## Ba₂AlH₇ in C2/c
r2SCAN meta-GGA results
electron Fröhlich coupling constant: 2.57
conduction-band polaron binding energy: 240 meV
hole Fröhlich parameter α_h: 2.96
hole polaron stabilization energy: 278 meV

## CaTiPb₂O₆ in P4mm
r2SCAN meta-GGA results
volume: 14.1 Å³ per atom

## ZrSnF₆ in P2/c, hole carriers
r2SCAN with spin–orbit coupling results
peak thermoelectric power factor per relaxation time at 300 K: 7.6 ×10¹⁰ W/(m K² s)
peak thermoelectric power factor per relaxation time at 600 K: 17 ×10¹⁰ W/(m K² s)
peak thermoelectric power factor per relaxation time at 900 K: 22 ×10¹⁰ W/(m K² s)

## Y2NCl3 in Pbcn, at 300 K
r2SCAN meta-GGA results
lattice thermal conductivity κ_L of an individual 100 nm crystallite along the a axis: 0.99 W/(m K)
κ_L along b in a single 100 nm grain: 1.1 W/(m K)
intragranular κ_lat along the c axis (grain size 100 nm): 2.5 W/(m K)

## Pb₂Se₅ in P1
HSE06 with spin–orbit coupling results
thermopower S (undoped, T = 300 K): -327 μV/K
thermopower S (undoped, T = 600 K): -238 μV/K
thermopower S (undoped, T = 900 K): -197 μV/K

## In₀.₆₂₅Ga₀.₃₇₅As₀.₀₆₂₅P₀.₉₃₇₅/Ga₀.₆₈₇₅Al₀.₃₁₂₅As heterostructure, coherently strained to (001)-oriented In₀.₃₇₅Al₀.₆₂₅As
HSE06 with spin–orbit coupling results
conduction band lineup (Ga0.6875Al0.3125As measured from In0.625Ga0.375As0.0625P0.9375): 0.150 eV
valence band lineup (In0.625Ga0.375As0.0625P0.9375 measured from Ga0.6875Al0.3125As): -0.305 eV
calculated energy gap of In₀.₆₂₅Ga₀.₃₇₅As₀.₀₆₂₅P₀.₉₃₇₅: 1.43 eV
calculated energy gap of Ga0.6875Al0.3125As: 1.28 eV

## Sr₂ZnSbAs in Cmc2₁
r2SCAN+rVV10 results
volume: 29.6 Å³ per atom

## Fe5OsAl2 in P-4m2
r2SCAN meta-GGA results
mass density: 8.73 g/cm³
decomposition energy (negative if stable): 68 meV per atom
energy of cohesion: 5.00 eV per atom
electronic density of states at the Fermi level N(E_F): 0.49 per eV per atom

## IrIn₆Sb₂ in P6̄2m
r2SCAN+rVV10 results
plasma frequency ω_p: 4.34 eV
√⟨v_F²⟩: 7.30 ×10⁵ m/s
electrical resistivity times electron MFP: 19.9 ×10⁻¹⁶ Ω m²
smallest principal plasma frequency: 4.28 eV
maximum plasma energy ħω_p: 4.47 eV
figure of merit ρλ along the optimal transport axis: 18.8 ×10⁻¹⁶ Ω m²

## Tl3BiNp2S6 in C2/m, 237Np Mössbauer spectrum
r2SCAN+rVV10 results
Np Mössbauer isomer shift with respect to NpAl₂: 21 mm/s

## Cd₄BeS₅ in I4̄, Be-site vacancy
r2SCAN with HSE06 band edges results
remark: further charges may be stable
full width at half maximum of the emission band at 300 K for electron capture at charge -1: 0.38 eV

## BeZnS2 in Pmn21, (100) surface, 10.8 Å film
SCAN results
surface electron affinity (EA): 2.98 eV

## Be(OH)₂ in P4₁2₁2
r2SCAN shifted to the HSE06 gap results
RI (long-wavelength limit): 1.56
electronic part of the relative permittivity (ε_el): 2.43
index of refraction at 589 nm: 1.57
birefringence in the long-wavelength limit: 0.003
birefringence at a wavelength of 589 nm: 0.003
Abbe number: 92
experiment: Be(OH)2 (behoite (β), P212121): refractive index 1.544 (mean or single listed index)

## CsCo₂PuBr₈ in R3̄
r2SCAN+U results
Co–Br nearest-neighbor distance: 2.35 Å
Pu–Br nearest-neighbor distance: 2.90 Å
Cs–Br nearest-neighbor distance: 4.00 Å

## PbTiO₃ in P2₁/m, absolute temperature 300 K
r2SCAN meta-GGA results
median phonon mean free path for heat conduction: 5.4 nm
median group velocity v_g of the heat carriers: 2.3 km/s
median phonon lifetime (heat-carrying modes): 4.3 ps

## LiCa₇Ge₃H₃ in Pnma
r2SCAN with spin–orbit coupling results
valence-band spin-splitting energy: 0.00 meV
valence-band linear Rashba/Dresselhaus spin-splitting coefficient: 0.00 eV Å
energy separation of the spin-split conduction bands: 0.00 meV
linear spin-splitting coefficient of the conduction band: 0.00 eV Å

## KSn₂Se₄ in Cm
r2SCAN+rVV10 results
energy separation between the two highest valence bands: 0.25 eV

## non-crystalline SiMgYON (30.8 at.% Si, 5.5 at.% Mg, 3.2 at.% Y, 38.2 at.% O and 22.4 at.% N)
a learned potential results
ρ: 2.923 g/cm³
atomic density: 79.916 atoms/nm³
mean coordination of the cations: 4.304

## La₃AsO₆ in Cmc2₁
HSE06 hybrid DFT results
calculated direct gap E_g^dir: 4.45 eV
calculated band gap with SOC: 4.41 eV

## Ra2ZnIrO6 in Fm-3m
r2SCAN meta-GGA results
magnitude of the Ir spin magnetic moment with spin-orbit coupling: 1.04 μB
magnitude of the O spin magnetic moment with spin-orbit coupling: 0.18 μB

## Au3Cu in Pm-3m, +2% biaxial strain in the (110) plane, other dimensions held
r2SCAN meta-GGA results
E_strained − E_unstrained: 12.05 meV per atom
average in-plane stress (tensile positive): 5.751 GPa

## BaAgScS₃ in Pnma
r2SCAN meta-GGA results
C11: 91.4 GPa
C12: 33.8 GPa
C13: 32.0 GPa
C22: 113 GPa
C23: 39.6 GPa
C33: 98.8 GPa

## MnZnO2 in P-4m2
HISS results
magnetization M: 1.25 μB per atom

## LiZrP in I4/mmm
r2SCAN meta-GGA results
electric field gradient V_zz at Li: -0.11 ×10²¹ V/m²
electric field gradient asymmetry η at the lithium nucleus: 0.96
magnitude of the Li quadrupole coupling constant: 0.105 MHz
highest pure quadrupole resonance frequency of lithium: 0.060 MHz
electric field gradient V_zz at Zr: 1.53 ×10²¹ V/m²
electric field gradient asymmetry η at the zirconium nucleus: 0.00

## SrNiPdBi2 in P21/m
r2SCAN meta-GGA results
volume: 23.9 Å³ per atom

## MnSnS₄ in P2/m, applied [010]–[001] shear of +1.5%
r2SCAN meta-GGA results
magnetization M: 0.50 μB per atom

## BaPbSi2O6 in P21
r2SCAN meta-GGA results
shear modulus of elasticity: 31 GPa
modulus of elasticity in tension: 74 GPa

## Sr₃Pd₂Pt₇ in R3̄m
r2SCAN meta-GGA results
resistivity–mean free path product along the worst axis: 61.8 ×10⁻¹⁶ Ω m²

## bixbyite In₂O₃, Zr incorporated on the In sublattice adjacent to Sn incorporated on the In sublattice
HSE06 hybrid DFT results
remark: shallow levels aren't counted
sole stable charge state q: 2 e

## ScInGaN₃ in C2, neutral In antisite on the Ga site (site 2 of 2), 36-atom host supercell
DFT (PBEsol) results
calculated largest energy gap near the Fermi level: 1.967 eV
calculated energy gap between occupied and unoccupied states: 1.967 eV

## monoclinic HfO₂
r2SCAN meta-GGA results
electron Fröhlich coupling constant: 2.79
conduction-band polaron binding energy: 231 meV
polaron mass for electrons: 3.0 m₀
hole Fröhlich parameter α_h: 3.82
hole polaron stabilization energy: 322 meV
hole polaron effective mass: 6.6 m₀

## La₂Pd₅Si₂ in P4/mmm
r2SCAN meta-GGA results
mass density: 8.64 g/cm³
energy of cohesion: 5.10 eV per atom
electronic density of states at the Fermi level N(E_F): 0.454 per eV per atom